Simulation summary

## BaAg2SbTe4 (I222)
r²SCAN+rVV10 results
mean atomic volume: 33.5 A^3/atom

## V₆RuMo (#38)
MACE-MPA-0 (machine-learned potential) results
lowest zone-center optical phonon frequency (negative if imaginary): 167.8 1/cm

## Ti3W (Fm-3m)
DFT-r2SCAN results
modulus of the W atomic spin moment with SO coupling: 0.42 Bohr magnetons
net μ_spin (SOC): 2.15 μB per formula unit

## Sr₂PdPtN (#123)
DFT-r2SCAN results
CIELAB lightness L*: 78
CIE a*: -1
CIELAB b*: 2
C* value in CIELAB color space: 2